NbNiTi in Fmmm; DFT (PBEsol); calculated bandgap energy: 0.00 eV
CuC$_{6}$H$_{8}$O$_{4}$·2H$_{2}$O in P$\bar{1}$; hybrid DFT (HSE06); calculated bandgap energy: 4.09 eV
MoNb$_{2}$O$_{8}$ in Cm; hybrid DFT (HSE06); calculated bandgap energy: 2.72 eV
Ir$_{2}$K$_{3}$MgO$_{9}$ in P6$_{3}$/mmc; hybrid DFT (HSE06); calculated bandgap energy: 0.54 eV
AsBr₂Pb₄Sb in #10; WC; calculated bandgap energy: 0.00 eV
CoNi$_{3}$Ru$_{3}$ in Imm2; DFT (PBEsol); calculated bandgap energy: 0.00 eV
MnO$_{5}$Si$_{2}$ in C2/c; hybrid DFT (HSE06); calculated bandgap energy: 5.35 eV
Rb5AuI4 in I4/mmm, on the lattice of Cs5AuI4; DFT (PBEsol); calculated bandgap energy: 3.03 eV
ScV2N2 in Immm; hybrid DFT (HSE06); calculated bandgap energy: 0.00 eV
V9W4 in R-3m; DFT (r2SCAN); calculated bandgap energy: 0.00 eV
KBa5Po(BO3)3 in I4/mcm; hybrid DFT (HSE06); calculated bandgap energy: 1.85 eV
Cl$_{4}$MnTl$_{2}$ in P2$_{1}$/m; hybrid DFT (HSE06); calculated bandgap energy: 4.34 eV
Y2AgAuS4 in Pm; HISS; calculated bandgap energy: 2.76 eV
ZrSi2O6 in C2/c; hybrid DFT (HSE06); calculated bandgap energy: 6.79 eV
Pt$_{2}$Te in P6$_{3}$/mmc; hybrid DFT (HSE06); calculated bandgap energy: 0.00 eV
As$_{4}$BrPr$_{3}$Sr$_{2}$ in P6$_{3}$/mmc; hybrid DFT (HSE06) (remark: 4f levels left out); calculated bandgap energy: 0.23 eV
CsCu$_{2}$Sb$_{2}$Y in P$\bar{3}$m1; hybrid DFT (HSE06); calculated bandgap energy: 0.00 eV
β-MoSi$_{2}$; hybrid DFT (HSE06); calculated bandgap energy: 0.54 eV
Sr4PtZn3 in Pmm2; DFT (r2SCAN); calculated bandgap energy: 0.00 eV
A15 Nb$_{3}$Sn; DFT (r2SCAN); calculated bandgap energy: 0.00 eV [measured: band gap = 0 eV (A15, a metal, no gap)]
K2HfBr6 in C2/m; hybrid DFT (HSE06); calculated bandgap energy: 4.42 eV
C9H7NaO7 in P-1; hybrid DFT (HSE06); calculated bandgap energy: 4.29 eV
BCCl$_{2}$NSr$_{3}$ in Pnma; hybrid DFT (HSE06); calculated bandgap energy: 2.75 eV
MgZr2Ti in P4/mmm; N12-SX; calculated bandgap energy: 0.00 eV